Simulation summary

RbKSSe (P3m1)
functional: r2SCAN+D3(BJ)-ATM
cell volume V: 136.2 Å³
number of formula units Z: 1
volume per atom: 34.05 Å³

He (Im-3m)
functional: rVV10
remark: doubtful: two programs disagree under rVV10
cell volume V: 30.10 Å³
number of atoms in the cell: 2

Ru$_{7}$Rh$_{3}$ (P3m1)
functional: GGA-PBEsol
cell volume V: 133.8 Å³
number of atoms in the cell: 10

Cs$_{3}$AgAu$_{3}$ (Cmcm)
functional: r2SCAN+rVV10
cell volume V: 927.6 Å³
number of formula units Z: 4

Ge2STe (Cm)
functional: GGA-PBE
cell volume V: 196.5 Å³
number of formula units Z: 2

Rb$_{2}$NaBiCl$_{6}$ (P4/mmm)
functional: LDA
cell volume V (10 atoms): 304.1 Å³

gray elemental selenium
functional: SevenNet-l3i5 (machine-learned potential)
remark: doubtful: it relaxed to a cell whose proportions differ from the given one's by over 8%
cell volume V: 104.3 Å³
number of atoms in the cell: 3
volume per atom: 34.77 Å³

MgSc$_{2}$WTe$_{6}$ (P1)
functional: r2SCAN+rVV10
cell volume V (80 atoms): 2296 Å³